We ran r2SCAN on As1 Mg1 Sb3 Sr4 Zn1 (space group Cm, #8) and found that its cell volume is 641.2 Å³, its number of formula units Z is 2 and its volume per atom is 32.06 Å³.
When Br4 Na1 Rb3 (space group Pm-3m, #221) is calculated with LDA, the cell volume is 277.5 Å³ and the number of formula units Z is 1.
We ran PBEsol on Bi1 Br1 O4 Sc2 (space group P4/mmm, #123) and found that its cell volume (Z = 1) is 143.8 Å³.
We ran PBE on ordered CdSe0.5S0.5 (space group P-4m2, #115) and found that its cell volume is 111.6 Å³, its number of atoms in the cell is 4 and its volume per atom is 27.90 Å³.
We ran PET-MAD-S 1.6 (machine-learned potential) on In8Bi2AsP3 (space group Pm) and found that its cell volume is 353.5 Å³ and its number of formula units Z is 1.
We ran PBEsol on Ag1 Au1 Ba2 O4 (space group C2/m, #12) and found that its cell volume (16 atoms) is 279.8 Å³.
When lithium metathioborate (space group I-42d, #122) is calculated with rMS-RPBEl, the cell volume (16 atoms) is 241.5 Å³.
We ran PBEsol on Ba2 Mg1 Se4 Sr1 (space group P2/m, #10) and found that its cell volume is 240.7 Å³ and its number of formula units Z is 1.
We ran LDA on Ge1 Mg2 Pt2 Si1 (space group P21/m, #11) and found that its cell volume is 383.8 Å³ and its number of formula units Z is 4.
When C1 Mo1 S1 Zr1 (space group P-6m2, #187) is calculated with PET-MAD-S 1.6 (machine-learned potential), the cell volume is 228.3 Å³ and the number of formula units Z is 4.
When Ga2 In1 N4 Y1 (space group I-4, #82) is calculated with vdW-DF-cx, the cell volume is 221.5 Å³ and the number of atoms in the cell is 16.
When B2 C1 O1 (space group I-42d, #122) is calculated with SevenNet-l3i5 (machine-learned potential), the cell volume is 99.41 Å³ and the number of formula units Z is 4.
When Ag1 In1 Se1 Te1 (space group Pc, #7) is calculated with r2SCAN, the cell volume is 496.1 Å³ and the number of formula units Z is 4.
We ran PBEsol on Ga1 Mg1 (space group Cmmm, #65) and found that its cell volume is 148.3 Å³ and its number of formula units Z is 4.
We ran PBEsol on Al5 Ga3 In2 N10 (space group Pm, #6) and found that its cell volume is 189.6 Å³, its number of formula units Z is 1 and its volume per atom is 9.481 Å³.
We ran PBEsol+D3(BJ) on Ca1 S1 Se2 Zn2 (space group I-4m2, #119) and found that its cell volume is 286.4 Å³ and its number of atoms in the cell is 12.
When Lu2 Mn1 Ni2 (space group Immm, #71) is calculated with N12, the cell volume is 169.1 Å³, the number of atoms in the cell is 10 and the volume per atom is 16.91 Å³.
We ran LDA on Cd1 Mg3 O4 (space group P-43m, #215) and found that its cell volume is 99.30 Å³ and its number of formula units Z is 1.
We ran PBEsol on Mg3ZnSi2O8 (space group R-3m) and found that its cell volume (hexagonal axes) is 398.2 Å³, its number of atoms in the cell is 42 and its volume per atom is 9.481 Å³.
We ran PBEsol on Pb2AlNbO6 (space group P4/mmm) and found that its cell volume (Z = 1) is 121.2 Å³.
We ran LDA on cubic arsenious oxide and found that its cell volume (Z = 16) is 1180 Å³.
We ran PBEsol on N4 Nb3 Ta1 (space group Pmm2, #25) and found that its cell volume is 85.17 Å³ and its number of formula units Z is 1.
We ran PBEsol on titanium(III) phosphide (space group P63/mmc, #194) and found that its cell volume (Z = 4) is 120.3 Å³.
We ran HSE06 on KInF2Cl2 (space group P4/mmm) and found that its cell volume (Z = 1) is 144.0 Å³.